Calculated properties

AgCoCl3 (Cmc21), sheet, 2 layers | rVV10 (remark: not the ground state) | cleavage energy 0.3 J m⁻²
orthorhombic Ca2Ni2Sn intermetallic (Immm) | r²SCAN | number of electrons in occupied 3d states per Ni atom 9.0 | occupied Ni 3d band center relative to the Fermi level -1.45 eV | number of electrons in occupied 5s states per Sn atom 1.6 | occupied Sn 5s band center relative to the Fermi level -7.69 eV | number of electrons in occupied 5p states per Sn atom 3.7 | occupied Sn 5p band center relative to the Fermi level -2.59 eV
tetragonal barium rhodium germanide BaRhGe3 (I4mm) | r²SCAN | Ba 5d contribution to N(EF) in states per eV per Ba atom 0.25 | Rh 4d contribution to N(EF) in states per eV per Rh atom 0.44 | Ge 4s contribution to N(EF) in states per eV per Ge atom 0.043 | Ge 4p contribution to N(EF) in states per eV per Ge atom 0.28
rhombohedral NpBr2F (R3m) | r²SCAN+rVV10 | E_VBM − E_VBM(opposite spin) 1.91 eV | width of the fully spin-polarized energy window above the CBM 0.74 eV
Ba2Ni (P63mc) | r²SCAN+rVV10 | Ba 5d contribution to N(EF) in states per eV per Ba atom 0.44 | Ni 3d contribution to N(EF) in states per eV per Ni atom 0.075
rhombohedral rubidium potassium hydride RbKH2 (R-3m) | r²SCAN | ΔE(VB1–VB2) 0.36 eV
hexagonal tin iron germanide SnFe3Ge2 (P6/mmm) | MS0 | volume per atom 15 Å3/atom
trigonal Tl3Y(BO3)2 (P-3m1) | HSE06 | calculated direct gap Eg^dir 3.54 eV | calculated SOC-corrected band gap 3.27 eV | calculated minimum direct band gap with spin-orbit coupling 3.37 eV